Computed values

Within r²SCAN, Ti2NbRu3 (P4/mmm) is found to have a unit cell volume of 89.25 Å³ and a number of formula units Z of 1.
Pb2SnI6 (C2/m) was studied in r²SCAN+rVV10, where its unit cell volume (Z = 2) equals 756.7 Å³.
Within PBE, Li2NiIn (P-43m) is found to have a unit cell volume of 245.6 Å³ and a number of atoms in the cell of 16.
Within r²SCAN+rVV10, CsFrTe (No. 189) is found to have a unit cell volume of 470.6 Å³ and a number of formula units Z of 3.
gamma′-Ni3Al (Pm-3m) was studied in PBEsol, where its unit cell volume equals 43.58 Å³ and its number of atoms in the cell equals 4.
Within PBEsol, BiCd$_{2}$O$_{6}$Y (No. 146) is found to have a unit cell volume (hexagonal axes) of 414.1 Å³ and a number of formula units Z of 3.
GaTi$_{4}$Zn$_{5}$ (No. 12) was studied in r²SCAN, where its unit cell volume equals 303.8 Å³ and its number of formula units Z equals 2.
Within PET-OMat-S (machine-learned potential), AlCuNi (No. 107) is found to have a unit cell volume (Z = 2) of 72.33 Å³.
Within LDA, BN (boron nitride) (No. 225) is found to have a unit cell volume (Z = 4) of 41.51 Å³.
Zr5Ge3 (P63/mcm) was studied in r²SCAN, where its unit cell volume equals 317.8 Å³ and its number of formula units Z equals 2.
Within SevenNet-l3i5 (machine-learned potential), F$_{6}$HgMnRb$_{2}$ (No. 225) is found to have a unit cell volume (40 atoms) of 708.7 Å³.
Within PBE, ordered In$_{0.5}$Ga$_{0.5}$As$_{0.5}$P$_{0.5}$ (No. 25) is found to have a unit cell volume of 102.0 Å³ and a number of atoms in the cell of 4.
RhS$_{2}$Te (No. 166) was studied in MACE-MPA-0 (machine-learned potential), where its unit cell volume (hexagonal axes, Z = 3) equals 265.2 Å³ and its volume per atom equals 22.10 Å³.
Within PBEsol, LaNiAs (I41md) is found to have a unit cell volume (12 atoms) of 238.5 Å³.
CoNi$_{3}$Ti$_{8}$ (No. 12) was studied in PBEsol (remark: doubtful: it relaxed to a cell whose proportions differ from the given one's by over 8%), where its unit cell volume (24 atoms) equals 336.5 Å³.
Within PBEsol, Mo$_{7}$Ti (No. 229) is found to have a unit cell volume (16 atoms) of 244.1 Å³ and a volume per atom of 15.26 Å³.
Ag$_{2}$BaS$_{2}$ (No. 164) was studied in PBE, where its unit cell volume equals 122.6 Å³, its number of formula units Z equals 1 and its volume per atom equals 24.51 Å³.
Within PBEsol, ordered LaCuGe$_{0.5}$Si$_{0.5}$ (No. 99) is found to have a unit cell volume (6 atoms) of 123.6 Å³ and a volume per atom of 20.60 Å³.
CuO$_{9}$V$_{3}$ (No. 15) was studied in r²SCAN, where its unit cell volume equals 759.7 Å³ and its number of formula units Z equals 4.
Fr3Sb2Cl9 (R3m) was studied in r²SCAN+rVV10, where its unit cell volume (hexagonal axes, 42 atoms) equals 1360 Å³.
GeLi$_{2}$MgSe$_{4}$ (No. 82) was studied in r²SCAN, where its unit cell volume (Z = 2) equals 390.7 Å³.
CaNa$_{2}$O$_{4}$Ti (No. 121) was studied in r²SCAN, where its unit cell volume equals 244.8 Å³ and its number of atoms in the cell equals 16.
Cu$_{2}$LiS$_{4}$Sb (No. 82) was studied in HSE06+D3, where its unit cell volume equals 305.8 Å³, its number of atoms in the cell equals 16 and its volume per atom equals 19.11 Å³.
Within LDA, AuGaSeTe (No. 24) is found to have a unit cell volume of 418.0 Å³ and a number of atoms in the cell of 16.
Within r²SCAN+rVV10, InLuTe$_{2}$ (No. 194) is found to have a unit cell volume of 257.5 Å³, a number of formula units Z of 2 and a volume per atom of 32.19 Å³.
CoZr$_{4}$ (No. 72) was studied in PBEsol, where its unit cell volume (Z = 4) equals 395.9 Å³.
2H delafossite cuprous aluminate was studied in r²SCAN+rVV10, where its unit cell volume (8 atoms) equals 78.56 Å³.
Ga$_{3}$In$_{3}$La$_{2}$Sc$_{4}$ (No. 139) was studied in SG4, where its unit cell volume equals 537.9 Å³, its number of formula units Z equals 2 and its volume per atom equals 22.41 Å³.
Within PBEsol, Cu$_{2}$YZr (No. 38) is found to have a unit cell volume (Z = 2) of 149.4 Å³.
Within vdW-DF3-opt1, CTaTi$_{2}$ (No. 65) is found to have a unit cell volume (Z = 2) of 112.6 Å³.
inverse spinel Co$_{2}$O$_{4}$Sn (No. 74) was studied in PET-OMat-S (machine-learned potential) (remark: not the ground state), where its unit cell volume (28 atoms) equals 337.2 Å³.
AgGaTe2 (I-42d) was studied in PET-OMAD-S (machine-learned potential), where its unit cell volume (16 atoms) equals 480.1 Å³.